DFT results

r2SCAN run on VGaAl2 (I4/mmm) finished: absorptive part of the interband relative permittivity at 0.5 eV = 14, absorptive part of the interband relative permittivity at 0.75 eV = 16, absorptive part of the interband relative permittivity at 1 eV = 17, absorptive part of the interband relative permittivity at 1.25 eV = 14, absorptive part of the interband relative permittivity at 1.5 eV = 16, absorptive part of the interband relative permittivity at 2 eV = 26
r2SCAN run on HfV6Ga6 (Immm) finished: Hf 5d orbital occupancy per atom = 3.1, occupied Hf 5d band center relative to the Fermi level = -2.05 eV, V 3d orbital occupancy per atom = 3.9, occupied V 3d band center relative to the Fermi level = -1.47 eV, Ga 4s orbital occupancy per atom = 1.2, occupied Ga 4s band center relative to the Fermi level = -6.40 eV
r2SCAN run on Yb4Hf3O12 (P-1) finished: magnetic moment = 0.00 μ_B/atom
MACE-MPA-0 (machine-learned potential) run on YCuO3 (Pbcm) finished: bulk modulus B0 = 135 GPa
PBEsol + SOC run on LaMg2Sb2 (P-3m1) finished: electrical resistivity at 300 K = 48.0 micro-ohm cm
r2SCAN run on LaInSn2 (P4/mmm) finished: real permittivity ε′ at 633 nm = -15, imaginary dielectric function ε2(633 nm) = 17
EAM (force field) run on CoNi3(11-20) surface (P-6m2), slab thickness = 4.9 Å finished: surface energy = 2.09 J/m²
PBEsol run on Hf4VC3S2 (P-3m1) finished: E_form = -1.16 eV atom⁻¹
r2SCAN+rVV10 with HSE06 band edges run on epsilon-MoO3, nickel atom occupying a molybdenum lattice site finished: transition level ε(+1/0) measured from the VBM = 1.17 eV, transition level ε(+1/0) measured down from the CBM = 2.11 eV, transition level ε(0/-1) measured from the VBM = 2.30 eV, transition level ε(0/-1) measured down from the CBM = 0.99 eV, transition level ε(-1/-2) measured from the VBM = 2.67 eV, transition level ε(-1/-2) measured down from the CBM = 0.62 eV
r2SCAN run on BaNb6S8 (P-6) finished: Allen-Dynes logarithmic average frequency ωln calculated with the r2SCAN functional = 16.9 meV, electron–phonon coupling constant times mean square phonon energy in r2SCAN = 106 meV²
r2SCAN+rVV10 shifted to the HSE06 gap run on C17H12F4O (P-1) finished: n (λ = 589 nm, E at 45° to a) = 1.51, n (λ = 589 nm, E along another direction 45° from a) = 1.82, principal index of refraction at λ = 589 nm with vibration direction 37° from c = 2.39
r2SCAN run on NiAs-type PtBi finished: ⟨q_Bader⟩(Pt) = -0.70 e, ⟨q_Bader⟩(Bi) = 0.70 e
r2SCAN run on Sc2ZrAl (I-4m2) finished: mean atomic volume = 21.6 Å³ per atom
r2SCAN+rVV10 run on La2VTe4 (P21/m) (remark: the magnetic order is undecided) finished: magnetic moment = 0.00 μ_B/atom
r2SCAN run on Y9Al3O2 (P-3m1) finished: E_form = -1.09 eV atom⁻¹
HSE12s run on MnNi6Zn (P-6m2), neutral hydrogen interstitial defect, 24-atom supercell finished: DOS near EF (about ±0.4 eV) = 0.238 states/eV per atom, DOS spin polarization near EF = -13.86 %, total spin moment ms of the cell = 29.52 μB, maximum local spin moment = 4.208 μB
PBEsol run on Co3PtPd2, slab model of the (100) surface, about 11 Å thick, orientation given in the ordered crystal's axes, with nickel in place of the outermost palladium finished: magnetic moment = 1.15 μ_B/atom
r2SCAN+rVV10 run on LiTl2MgCl5 (Cmc21) finished: electric field gradient Vzz at Li = 0.104 ×10²¹ V/m², EFG asymmetry parameter η at the Li site = 0.61, size of the Li NMR quadrupolar coupling CQ = 0.100 MHz, position of the highest-frequency peak in the lithium NQR spectrum = 0.053 MHz, electric field gradient Vzz at Mg = 0.65 ×10²¹ V/m², EFG asymmetry parameter η at the Mg site = 0.95
r2SCAN run on Ca2Sc2Si2O (I4/mmm), at 300 kelvin finished: median speed of the phonons responsible for heat conduction along the easiest heat-flow direction = 3.1 km/s, median lifetime of heat-carrying phonons along the direction of highest thermal conductivity = 9.1 ps
HSE06 run on tetragonal CsN3 finished: optical dielectric constant = 2.52, index of refraction = 1.59, birefringence Δn = 0.175, normal-incidence reflectivity from ε∞ = 0.052, electronic polarizability volume = 7.02 Å³ per formula unit
r2SCAN with HSE06 band edges run on Ba2LaAg5S6 (C2/m), zirconium atom occupying a lanthanum lattice site, Δμ at the growth limit of lowest defect ΔHf (remark: further charges may be stable) finished: defect formation energy ΔHD,q (q = +1, EF = EV) = -0.39 eV, defect formation energy ΔHD,q (q = 0, EF = EV) = 1.23 eV
r2SCAN run on Mg3Pt3Ga2 (P63/mcm) finished: mean atomic volume = 16.6 Å³ per atom
rMS-RPBEl run on Ga2SbS4(100) surface (I4/m), slab thickness = 3.6 Å finished: DOS near EF (about ±0.2 eV) = 0.733 states/eV per atom
r2SCAN run on Ce2AmO6 (P-3m1) finished: ⟨q_Bader⟩(Ce) = 2.40 e, ⟨q_Bader⟩(Am) = 2.37 e, ⟨q_Bader⟩(O) = -1.19 e